Simulation summary

PdMgO3 [R3c], T = 300 K by r²SCAN → median mean free path of heat carriers 110 nm, v_median of heat-carrying phonons 3.8 km s⁻¹, median heat-carrier lifetime 25 ps
rhombohedral trinickel carbide, T = 300 K by r²SCAN → median mean free path of heat carriers 9.6 nm, v_median of heat-carrying phonons 2.4 km s⁻¹, median heat-carrier lifetime 4.2 ps
CuAl2O4 [I41/amd], at 600 K by r²SCAN → median mean free path of heat carriers 2.4 nm, v_median of heat-carrying phonons 3.7 km s⁻¹, median heat-carrier lifetime 0.70 ps
MgPbO3 [R3c], T = 600 K by r²SCAN → median mean free path of heat carriers 33 nm, v_median of heat-carrying phonons 2.8 km s⁻¹, median heat-carrier lifetime 10 ps